{"formula": "crystalline W3Au deposited on amorphous zirconia, interfacial oxygen 4.5 nm⁻²", "xc": "DFT-r2SCAN", "remark": "a learned potential made the glass", "workfunction of the detached gate metal [eV]": 5.368, "work of adhesion W_ad for rigid separation [J m⁻²]": 2.483}
{"formula": "largely disordered TiZn deposited on amorphous hafnium oxide, interfacial oxygen 4.5 nm⁻²", "xc": "DFT-r2SCAN", "remark": "a learned potential made the glass", "workfunction of the detached gate metal [eV]": 4.137}
{"formula": "Mo3Ni on amorphous HfSiO4", "xc": "DFT-r2SCAN", "remark": "a learned potential made the glass", "workfunction of the detached gate metal [eV]": 4.151, "work of adhesion W_ad for rigid separation [J m⁻²]": 1.368}
{"formula": "Zr3Tl deposited on amorphous alumina", "xc": "DFT-r2SCAN", "remark": "a learned potential made the glass", "workfunction of the detached gate metal [eV]": 3.519, "work of adhesion W_ad for rigid separation [J m⁻²]": 2.045}
{"formula": "largely disordered BaNb deposited on amorphous alumina, interfacial oxygen 7 nm⁻²", "xc": "DFT-r2SCAN", "remark": "a learned potential made the glass", "workfunction of the detached gate metal [eV]": 2.431}
{"formula": "crystalline TaV deposited on amorphous hafnium oxide, interfacial oxygen 2 nm⁻²", "xc": "DFT-r2SCAN", "remark": "a learned potential made the glass", "workfunction of the detached gate metal [eV]": 4.695, "work of adhesion W_ad for rigid separation [J m⁻²]": 3.596}
{"formula": "largely disordered HfNi deposited on amorphous zirconia, interfacial oxygen 4.5 nm⁻²", "xc": "DFT-r2SCAN", "remark": "a learned potential made the glass", "workfunction of the detached gate metal [eV]": 4.055}
{"formula": "crystalline TaC on amorphous HfSiO4 with 4.5 O/nm² between them", "xc": "DFT-r2SCAN", "remark": "a learned potential made the glass", "workfunction of the detached gate metal [eV]": 6.776}
{"formula": "crystalline niobium deposited on amorphous hafnium silicate, interfacial oxygen 2 nm⁻²", "xc": "DFT-r2SCAN", "remark": "a learned potential made the glass", "workfunction of the detached gate metal [eV]": 4.479, "work of adhesion W_ad for rigid separation [J m⁻²]": 1.834}
{"formula": "largely disordered Cd3Al deposited on amorphous alumina, interfacial oxygen 4.5 nm⁻²", "xc": "DFT-r2SCAN", "remark": "a learned potential made the glass", "workfunction of the detached gate metal [eV]": 4.898}
{"formula": "largely disordered Ca3Al deposited on amorphous alumina", "xc": "DFT-r2SCAN", "remark": "a learned potential made the glass", "workfunction of the detached gate metal [eV]": 2.854, "work of adhesion W_ad for rigid separation [J m⁻²]": 3.443}
{"formula": "crystalline Ta3Pt deposited on amorphous hafnium silicate, interfacial oxygen 2 nm⁻²", "xc": "DFT-r2SCAN", "remark": "a learned potential made the glass", "workfunction of the detached gate metal [eV]": 4.698, "work of adhesion W_ad for rigid separation [J m⁻²]": 2.598}